r²SCAN+D3(BJ) predicts that a neutral S vacancy (site 2 of 3) in In8Te2Se3S3 in Pm (32-atom cell) has an average outward relaxation of the first-neighbor shell around the defect of -0.188 Å and a largest displacement magnitude among host-lattice atoms of 0.532 Å.
DFT-r2SCAN predicts that the 155Gd Mössbauer spectrum of Gd4IrMg in F-43m has an average Mössbauer isomer shift (IS) referenced to a source in a matrix of SmPd3 of 0.10 mm/s.
DFT-r2SCAN gives cubic O3Re(100) surface (top layer half a plane of O, then ReO2) an outward displacement of the outermost O atoms relative to the slab centre of 0.13 Å.
DFT-r2SCAN predicts that Ba3RhAg2 in Pnma has a ρ × λ (worst axis) of 46.7 ×10⁻¹⁶ Ω m².